GaAlAsSb (space group R3m) by PET-OMat-S (machine-learned potential) => wavenumber of the lowest-lying optical phonon at the Brillouin zone centre (negative if imaginary) 38.82 1/cm
ordered Ga0.875Al0.125Sb (space group F-43m) by HSE06 + spin-orbit coupling => carrier concentration n = p in the undoped material at 600 K 6.5e+15 cm⁻³, carrier concentration n = p in the undoped material at 900 K 2e+17 cm⁻³
lead selenide (PbSe) (space group Cmcm), lead vacancy, in the growth environment that most promotes this defect by r2SCAN+rVV10 with HSE06 band edges (remark: further charges may be stable) => formation energy at the VBM for charge state +2 0.45 eV, formation energy at the VBM for charge state +1 1.24 eV, formation energy at the VBM for charge state 0 1.08 eV, formation energy at the VBM for charge state -2 1.59 eV
intermetallic MnPd4Au2 (space group P1) by r2SCAN => Mn–Pd nearest-neighbor distance 2.72 Å, nearest-neighbour spacing d(Pd–Pd) 2.75 Å, Pd–Au nearest-neighbor distance 2.77 Å